DFT results

Compound, Method, Remark, Result, expt.
film of P6_3/mmc copper aluminum oxide (10-10) on P-4m2 AlGaAs2 (001) [zincblende (100)], r2SCAN+rVV10 with HSE06 band edges, -, VBO (CuAlO2 relative to AlGaAs2) -1.70 eV; CBO (CuAlO2 relative to AlGaAs2) 0.0503 eV, -
film of P-4m2 AlInAs2 (100) [zincblende (110)] on F-43m gallium antimonide (110), r2SCAN+rVV10, not checked against measurements, VBO (AlInAs2 relative to GaSb) -0.89 eV; CBO (AlInAs2 relative to GaSb) -0.05 eV, -
P-3m1 MgBe2N2(10-11) on P42/mnm MgF2(101), r2SCAN+rVV10 with HSE06 band edges, -, VBO (MgBe2N2 relative to MgF2) 5.71 eV; CBO (MgBe2N2 relative to MgF2) 1.50 eV, -
C2 BaTi2O5(10-1) on P4mm BaTiO3(110), r2SCAN+rVV10 with HSE06 band edges, -, VBO (BaTi2O5 relative to BaTiO3) 0.123 eV; CBO (BaTi2O5 relative to BaTiO3) 0.409 eV, -
film of I-42d cadmium tin phosphide (110) on I-42d zinc germanium arsenide (110), r2SCAN+rVV10 with dielectric-dependent hybrid r2SCAN band edges, not checked against measurements, VBO (CdSnP2 relative to ZnGeAs2) -0.40 eV; CBO (CdSnP2 relative to ZnGeAs2) -0.09 eV, -
film of Cmc2_1 Mg2PN3 (100) on R3m germanium telluride (11-20), r2SCAN+rVV10 with HSE06 band edges, -, VBO (Mg2PN3 relative to GeTe) -1.25 eV; CBO (Mg2PN3 relative to GeTe) 3.20 eV, -
film of I-42d silica (101) on Fd-3m silicon (111), r2SCAN+rVV10 with HSE06 band edges, -, VBO (SiO2 relative to Si) -4.17 eV; CBO (SiO2 relative to Si) 2.54 eV, "the interface of SiO2 with Si: valence band offset = 4.8 eV (Si's edge is the higher), conduction band offset = 3.15 eV (SiO2's edge is the higher, approximate, intrinsic barrier height)"
film of I-4 boron phosphate (100) on Fm-3m lanthanum phosphide (100), r2SCAN+rVV10 with HSE06 band edges, -, VBO (BPO4 relative to LaP) -8.07 eV; CBO (BPO4 relative to LaP) 1.50 eV, -
film of P4_2/mnm zinc fluoride (110) on Imma Ca3GeO (001), r2SCAN+rVV10 with HSE06 band edges, -, VBO (ZnF2 relative to Ca3GeO) -6.25 eV; CBO (ZnF2 relative to Ca3GeO) -0.71 eV, -
"film of F-43m gallium arsenide (111)B on F-43m gallium phosphide (111)A, lattice match 4", r2SCAN+rVV10 with HSE06 band edges, not checked against measurements, VBO (GaAs relative to GaP) 0.62 eV, -
film of C2/c yttrium orthosilicate (11-1) on Pna2_1 cadmium diphosphide (010), r2SCAN+rVV10 with HSE06 band edges, -, VBO (Y2SiO5 relative to CdP2) -2.81 eV; CBO (Y2SiO5 relative to CdP2) 1.63 eV, -
film of I4_1/a BaAu2O4 (110) on R-3c indium fluoride (0001), r2SCAN+rVV10 with HSE06 band edges, -, VBO (BaAu2O4 relative to InF3) 4.69 eV; CBO (BaAu2O4 relative to InF3) 1.26 eV, -
"film of I-42d zinc tin phosphide (100) on Fd-3m silicon (100), lattice match 3", r2SCAN+rVV10, this method missed its lab check, VBO (ZnSnP2 relative to Si) 0.10 eV; CBO (ZnSnP2 relative to Si) 0.65 eV, -
film of Fm-3m lithium chloride (100) on I-42m Zr3GeO8 (001), r2SCAN+rVV10 with HSE06 band edges, -, VBO (LiCl relative to Zr3GeO8) 0.12 eV; CBO (LiCl relative to Zr3GeO8) 2.30 eV, -
"film of I-42d magnesium silicon arsenide (001) on F-43m cadmium sulfide (100), lattice match 2", r2SCAN+rVV10 with dielectric-dependent hybrid r2SCAN band edges, not checked against measurements, VBO (MgSiAs2 relative to CdS) 1.10 eV; CBO (MgSiAs2 relative to CdS) 0.47 eV, -
film of R-3m NaRhO2 (0001) on P6_3/mmc molybdenum ditelluride (0001), r2SCAN+rVV10 with HSE06 band edges, -, VBO (NaRhO2 relative to MoTe2) -0.229 eV; CBO (NaRhO2 relative to MoTe2) 1.81 eV, -
"Fm-3m Xe(111) on Fd-3m Ge(111), fit 3", r2SCAN+rVV10 with HSE06 band edges, -, VBO (Xe relative to Ge) -3.36 eV; CBO (Xe relative to Ge) 2.94 eV, -
F-43m SiC(111)B on P-3m1 HfS2(0001), r2SCAN+rVV10 with HSE06 band edges, -, VBO (SiC relative to HfS2) 0.609 eV; CBO (SiC relative to HfS2) 0.987 eV, -
film of R3m indium monoselenide (0001) on R-3m MgAl2Se4 (0001), r2SCAN+rVV10 with HSE06 band edges, -, VBO (InSe relative to MgAl2Se4) -0.20 eV; CBO (InSe relative to MgAl2Se4) -1.03 eV, -
film of R-3m SmSI (0001) on Pnma molybdenum trioxide (100), r2SCAN+rVV10 with HSE06 band edges, 4f levels left out, VBO (SmSI relative to MoO3) 2.74 eV; CBO (SmSI relative to MoO3) 2.72 eV, -
film of Fd-3m germanium (111) on I-42d silica (001), r2SCAN+rVV10 with HSE06 band edges, -, VBO (Ge relative to SiO2) 4.16 eV; CBO (Ge relative to SiO2) -3.00 eV, -
Fm-3m YN(100) on Immm Na2PtO2(001), r2SCAN+rVV10 with HSE06 band edges, -, VBO (YN relative to Na2PtO2) 1.00 eV; CBO (YN relative to Na2PtO2) -1.12 eV, -
film of F-43m zinc selenide (110) on I-42d zinc tin arsenide (110), r2SCAN+rVV10 with dielectric-dependent hybrid r2SCAN band edges, not checked against measurements, VBO (ZnSe relative to ZnSnAs2) -1.16 eV; CBO (ZnSe relative to ZnSnAs2) 0.96 eV, -
film of Fd-3m gadolinium titanate (110) on I-42d copper gallium sulfide (110), r2SCAN+rVV10 with HSE06 band edges, 4f levels left out, VBO (Gd2Ti2O7 relative to CuGaS2) -2.39 eV; CBO (Gd2Ti2O7 relative to CuGaS2) -0.0835 eV, -
"film of P6_3mc zinc oxide (10-10) on Pca2_1 zirconia (100), lattice match 2", r2SCAN+rVV10 with HSE06 band edges, -, VBO (ZnO relative to ZrO2) 1.11 eV; CBO (ZnO relative to ZrO2) -1.87 eV, -
I-42d CuAlTe2(110) on P-4m2 InGaAs2(100) [zincblende (110)], r2SCAN+rVV10 with dielectric-dependent hybrid r2SCAN band edges, not checked against measurements, VBO (CuAlTe2 relative to InGaAs2) -0.07 eV; CBO (CuAlTe2 relative to InGaAs2) 1.58 eV, -
film of Pnma barium iodide (001) on P6_322 barium aluminate (0001), r2SCAN+rVV10 with HSE06 band edges, -, VBO (BaI2 relative to BaAl2O4) 1.75 eV; CBO (BaI2 relative to BaAl2O4) 0.0142 eV, -
I-42d ZnSnSb2(100) on P-4m2 HgCdTe2(001) [zincblende (100)], r2SCAN+rVV10 with dielectric-dependent hybrid r2SCAN band edges, not checked against measurements, VBO (ZnSnSb2 relative to HgCdTe2) 0.62 eV; CBO (ZnSnSb2 relative to HgCdTe2) 0.45 eV, -
film of Pca2_1 zirconia (100) on P4_12_12 silica (001), r2SCAN+rVV10 with HSE06 band edges, -, VBO (ZrO2 relative to SiO2) 1.64 eV; CBO (ZrO2 relative to SiO2) -0.41 eV, -
film of I4_1/amd BaCu2O2 (001) on F-43m beryllium sulfide (110), r2SCAN+rVV10 with HSE06 band edges, -, VBO (BaCu2O2 relative to BeS) 1.01 eV; CBO (BaCu2O2 relative to BeS) -0.48 eV, -
"P-4m2 HgCdTe2(112) [zincblende (110)] on I-42d AgInTe2(110), fit 3", DFT-HSE06, not checked against measurements, VBO (HgCdTe2 relative to AgInTe2) -0.07 eV; CBO (HgCdTe2 relative to AgInTe2) -0.41 eV, -
film of R-3m Ba3Nb2O8 (01-12) on Pbam calcium orthostannate (010), r2SCAN+rVV10 with HSE06 band edges, -, VBO (Ba3Nb2O8 relative to Ca2SnO4) -0.33 eV; CBO (Ba3Nb2O8 relative to Ca2SnO4) 1.39 eV, -